First-principles data

| formula | space group | method | result |
|---|---|---|---|
| Sn2Ge3Si3 | Pm | HSE12s+SOC | unit cell volume (8 atoms) 194.7 Å³ |
| Cu4TiTe2S2 | Fmm2 | HISS | unit cell volume 754.1 Å³; number of atoms in the cell 36 |
| Mg3Y6Cu2Ni | Cmmm | MACE-MPA-0 (machine-learned potential) | cell volume 577.4 Å³; number of formula units Z 2 |
| hcp Hf | P63/mmc | optB88-vdW | cell volume 44.19 Å³; number of atoms in the cell 2 |